Computed values

PET-OMat-S (machine-learned potential) gives W2PtCo2Si4 [P3m1] a cell volume (9 atoms) of 134.0 Å³.